Calculations on FePaSi2O8 (space group I-4m2) with r2SCAN+U yield an in-plane electron effective mass m*_ab of 37 m_e and an electron effective mass along the c axis of 15 m_e.